Calculated properties

Task: estimate the r2SCAN result for MgZn$_2$O$_3$ (Imm2, No. 44) (at 300 K).
Answer: median phonon MFP for thermal transport 120 nm, median phonon group velocity (heat-carrying modes) 3.5 km/s and median lifetime of heat-carrying phonons 31 ps

Task: estimate the r2SCAN+U result for TlCrP2O7 (P21/c) (at 600 K).
Answer: median phonon MFP for thermal transport 0.97 nm, median phonon group velocity (heat-carrying modes) 1.6 km/s and median lifetime of heat-carrying phonons 0.57 ps

Q: What does r2SCAN give for AgScP$_2$O$_7$ (C2, No. 5) (at 600 K)?
A: The median phonon MFP for thermal transport is 1.5 nm, the median phonon group velocity (heat-carrying modes) is 2.5 km/s and the median lifetime of heat-carrying phonons is 0.59 ps.

Q: What does r2SCAN give for Zr$_3$Zn$_3$N (Fd$\bar{3}$m, No. 227) (at 600 K)?
A: The median phonon MFP for thermal transport is 16 nm, the median phonon group velocity (heat-carrying modes) is 2.9 km/s and the median lifetime of heat-carrying phonons is 5.5 ps.